DFT results

TlV3O8 (space group P2_1/m, monoclinic) | r²SCAN, harmonic | r2SCAN ratio of the top to the bottom of the first phonon gap (1 if gapless) 1.19 | zero-point energy (r2SCAN) 72.5 meV atom⁻¹ | lattice vibrational entropy (r2SCAN, T = 298 K) 262 J/(mol K)
Sr2Au5Si3 (space group Ibam) | r2SCAN meta-GGA | energy above the hull (EAH) 32 meV atom⁻¹ | cohesive energy of the solid 4.01 eV per atom | electronic density of states at the Fermi level N(EF) 0.34 per eV per atom | bare electronic specific heat coefficient γ 8.0 mJ/(mol K²) | crystal density 9.99 g/cc | formation enthalpy with spin-orbit coupling -0.559 eV per atom